With DFT (r2SCAN), we obtain for Sc2Co3Ru in P63/mmc a unit cell volume (12 atoms) of 172.1 Å³.

Calculations on In2Ga2NAs3 in Cm with r2SCAN+D4 yield a volume of the conventional unit cell of 346.6 Å³ and a number of formula units Z of 2.

Calculations on RbZnBi in P63/mmc with DFT (r2SCAN) yield a unit cell volume (Z = 2) of 217.0 Å³ and a volume per atom of 36.17 Å³.

Calculations on HgZnSiSe2S2 in P-4 with DFT (PBEsol) yield a volume of the unit cell of 318.6 Å³ and a number of atoms in the cell of 14.